DFT results

cerussite (lead(II) carbonate); r²SCAN; rms displacement along one axis at 0 K (Pb) 0.038 Å; rms displacement along one axis at 0 K (C) 0.056 Å; rms displacement along one axis at 0 K (O) 0.071 Å